Simulation summary

TiSrAs2O8 (space group C2/c) by DFT-PBEsol → cell volume V 674.1 Å³, number of atoms in the cell 48, volume per atom 14.04 Å³
Sr8RhGa2 (space group C2/m) by DFT-r2SCAN → cell volume V (Z = 2) 803.0 Å³, volume per atom 36.50 Å³
Y6WTe2 (space group P-62m) by r2SCAN+rVV10 → cell volume V 249.2 Å³, number of formula units Z 1
AgPt15Si8 (space group I-4m2) by DFT-r2SCAN → cell volume V (Z = 2) 748.3 Å³
HgZnTeSe (space group Cm) by PET-MAD-S 1.6 (machine-learned potential) → cell volume V (16 atoms) 458.9 Å³
α-quartz silicon(IV) oxide (space group P3_221) by non-SCC DFTB (tight binding) → cell volume V (9 atoms) 110.5 Å³
Pd2NbZr3 (space group P4/mmm) by r2SCAN+D3(BJ) → cell volume V (Z = 1) 112.5 Å³
Pd4Ca3Si4 (space group Immm) by DFT-r2SCAN → cell volume V 424.6 Å³, number of atoms in the cell 22
Ta4Au2N3 (space group P6_3/mmc) by DFT-PBEsol → cell volume V 230.6 Å³, number of formula units Z 2, volume per atom 12.81 Å³
BaNi2Cu3 (space group P6/mmm) by PET-OMat-S (machine-learned potential) → cell volume V 96.47 Å³, number of formula units Z 1, volume per atom 16.08 Å³
InLuCl6 (space group C2/c) by rev-vdW-DF2 → cell volume V (Z = 4) 877.2 Å³
PtRhFe2 (space group Pmmm) by DFT-r2SCAN → cell volume V 54.12 Å³, number of atoms in the cell 4
ZrHf2Se6 (space group C2/m) by PBE+D3(BJ) → cell volume V 436.7 Å³, number of formula units Z 2
GeBi2Sb2Se7 (space group P3m1) by DFT (LDA) → cell volume V 305.8 Å³, number of atoms in the cell 12, volume per atom 25.48 Å³
Cu2ScAlO4 (space group P2/m) by MACE-MPA-0 (machine-learned potential) → cell volume V 93.60 Å³, number of formula units Z 1
NbTiGe2Si2 (space group C2) by DFT-PBEsol → cell volume V (Z = 2) 178.7 Å³
TiZrBa2S6 (space group P-3m1) by PET-OMat-S (machine-learned potential) → cell volume V 249.4 Å³, number of formula units Z 1
Na2TaNbO6 (space group P4mm) by DFT-PBEsol → cell volume V 123.3 Å³, number of atoms in the cell 10
Ga2MgSe2Te2 (space group C2) by DFT-r2SCAN → cell volume V (14 atoms) 407.6 Å³, volume per atom 29.11 Å³
ZnBe2Te3 (space group Cmc21) by r2SCAN+rVV10 → cell volume V 579.6 Å³, number of formula units Z 4, volume per atom 24.15 Å³
CoZrP (space group F-43m) by DFT-PBE → cell volume V (12 atoms) 185.0 Å³
NaCsO2 (space group C2/c) by DFT-HSE06 → cell volume V (16 atoms) 336.9 Å³
ScGaO3 (space group R-3) by DFT-PBEsol → cell volume V (hexagonal axes, 30 atoms) 323.1 Å³, volume per atom 10.77 Å³
Ba2ZnZrS5 (space group Pnma) by DFT-r2SCAN → cell volume V 955.1 Å³, number of atoms in the cell 36